Simulation summary

## In3AlAs4 (space group P-43m)
r2SCAN+rVV10 results
conventional cell volume: 213.0 Å³
number of formula units Z: 1
volume per atom: 26.63 Å³

## NiTc2O8 (space group P-3m1)
r2SCAN+U+rVV10 results
conventional cell volume: 163.7 Å³
number of formula units Z: 1
volume per atom: 14.88 Å³

## Nb4Co (space group I4/m)
r2SCAN meta-GGA results
conventional cell volume: 164.9 Å³
number of atoms in the cell: 10

## V9Cu (space group Cmmm)
DFT (PBEsol) results
conventional cell volume (20 atoms): 255.1 Å³
volume per atom: 12.75 Å³

## Ag2Bi2O2SSe (space group P4mm)
r2SCAN meta-GGA results
conventional cell volume (8 atoms): 147.8 Å³
volume per atom: 18.47 Å³

## CGe7 (space group Pmm2)
r2SCAN meta-GGA results
conventional cell volume (8 atoms): 158.1 Å³

## As2Co5Sn (space group Immm)
HSE12s results
remark: doubtful
conventional cell volume (16 atoms): 269.6 Å³

## N2O2TiY2 (space group R3m)
r2SCAN meta-GGA results
conventional cell volume (hexagonal axes, 21 atoms): 277.0 Å³